{"compound": "ordered Cs0.5K0.5SnI3", "space_group": "#123", "system": "superlattice with a 1 + 1 repeat", "method": "BLYP", "formation energy [eV atom⁻¹]": -0.96}